Simulation summary

Task: estimate the r²SCAN result for LaTa5N4 in Cmcm.
Answer: total magnetic moment per atom 0.0 Bohr magnetons per atom

Task: estimate the r²SCAN result for BaPd2Sb2 in P4/nmm.
Answer: total magnetic moment per atom 0.0 Bohr magnetons per atom

Q: What does r2SCAN+rVV10 give for CrPoAt in P21/m?
A: The total magnetic moment per atom is 0.0 Bohr magnetons per atom.

Q: What does r2SCAN+U give for LaMn₃O₁₂Ra₄ in R3̄m, no. 166?
A: The total magnetic moment per atom is 0.4 Bohr magnetons per atom.

Task: estimate the r²SCAN result for IrLi₄O₆Ti in C2, no. 5.
Answer: total magnetic moment per atom 0.1 Bohr magnetons per atom

Task: estimate the r2SCAN+rVV10 result for Cs₆P₄V in P6₃mc, no. 186.
Answer: total magnetic moment per atom 0.1 Bohr magnetons per atom

Task: estimate the r²SCAN result for copper(II) hexafluorozirconate in I4/mmm, no. 139.
Answer: total magnetic moment per atom 0.1 Bohr magnetons per atom

Task: estimate the r²SCAN result for CoCr₂Se₄ in C2/m, no. 12.
Answer: total magnetic moment per atom 0.0 Bohr magnetons per atom

Q: What does r²SCAN give for Ta3V in Cmcm?
A: The total magnetic moment per atom is 0.0 Bohr magnetons per atom.

Q: What does HSE give for Cl₃O₃Ta₂ in P4/mmm, no. 123?
A: The total magnetic moment per atom is 0.0 Bohr magnetons per atom.

Q: What does r²SCAN give for La9Sn3C2 in P-3m1?
A: The total magnetic moment per atom is 0.1 Bohr magnetons per atom.

Task: estimate the GGA-PBEsol result for MnSnTe₄Tl₂ in I4̄2m, no. 121 (-1% isotropic strain within the (001) plane).
Answer: total magnetic moment per atom 0.0 Bohr magnetons per atom

Q: What does r²SCAN give for CCr₃N₂ in Immm, no. 71?
A: The total magnetic moment per atom is 0.0 Bohr magnetons per atom.

Q: What does r2SCAN+U give for NiO₂Tc in C2/m, no. 12?
A: The total magnetic moment per atom is 0.3 Bohr magnetons per atom.

Task: estimate the r²SCAN result for Rb4NaF6 in R-3c.
Answer: total magnetic moment per atom 0.1 Bohr magnetons per atom

Task: estimate the r2SCAN+rVV10 result for KCeGeSe4 in P21.
Answer: total magnetic moment per atom 0.1 Bohr magnetons per atom